First-principles data

Crystal, Symmetry, Method, Result
Rb17Fe5O16, Cm, r2SCAN+U, unit cell volume (76 atoms) 1570 Å³
ZnSc7N8, Fm-3m, DFT (r2SCAN), unit cell volume (Z = 4) 720.6 Å³
Ga3AlP2As2, P3m1, PET-MAD-S 1.6 (machine-learned potential), unit cell volume (8 atoms) 172.7 Å³
Na2CuO2, Immm, r2SCAN+U, unit cell volume 129.7 Å³; number of atoms in the cell 10
FrPu2F8, C2/m, DFT (r2SCAN), unit cell volume (22 atoms) 367.8 Å³
Sc2SiO5, I4_1/amd, DFT (r2SCAN), unit cell volume (Z = 4) 399.3 Å³; volume per atom 12.48 Å³
BaCaTiO4, I4mm, rigid-ion Morse (force field), unit cell volume 195.4 Å³; number of atoms in the cell 14
BaCeBS4, P2_1/m, DFT (r2SCAN), unit cell volume 321.3 Å³; number of formula units Z 2
TeI2, P4_2/mnm, DFT (LDA), unit cell volume (6 atoms) 253.2 Å³
Sr2TaNbO7, Cm, SevenNet-l3i5 (machine-learned potential), unit cell volume 404.1 Å³; number of formula units Z 2; volume per atom 18.37 Å³
KBe4P3, P4/mmm, LAK, unit cell volume (8 atoms) 125.9 Å³; volume per atom 15.74 Å³
Ag2In2SeS3, C2, DFT (PBEsol), unit cell volume 394.2 Å³; number of formula units Z 2
CaHf(CN2)3, R3c, hybrid DFT (HSE06), "unit cell volume (hexagonal axes, Z = 6) 1012 Å³; volume per atom 15.33 Å³"
La2Ru4ZnSn3, P-4m2, r2SCAN+SOC, unit cell volume (10 atoms) 213.1 Å³
CdCo2SiO5, P4/nmm, PBE+U, unit cell volume 211.0 Å³; number of atoms in the cell 18
ω-WB2, -, DFT (LDA), unit cell volume (Z = 4) 106.4 Å³; volume per atom 8.870 Å³
Sn3Ge, C2, DFT (r2SCAN), unit cell volume 528.0 Å³; number of formula units Z 4
K2PtI3Br, Amm2, PET-OMat-S (machine-learned potential), unit cell volume (Z = 2) 593.9 Å³
Pt3Se2S6, P1, hybrid DFT (HSE06), unit cell volume (11 atoms) 202.5 Å³; volume per atom 18.40 Å³
HgGeSe2, Pmn21, PET-OMAD-S (machine-learned potential), unit cell volume 190.1 Å³; number of formula units Z 2; volume per atom 23.77 Å³
Co2ZnGe, P4/mmm, MACE-MPA-0 (machine-learned potential), unit cell volume (4 atoms) 47.43 Å³
CsGaSe3, P2_1/c, r2SCAN+rVV10, unit cell volume 634.0 Å³; number of atoms in the cell 20
D03 Fe3Ga, -, SevenNet-l3i5 (machine-learned potential), unit cell volume (Z = 4) 190.9 Å³
BaCu, P63/mmc, r2SCAN+rVV10, unit cell volume 278.6 Å³; number of atoms in the cell 8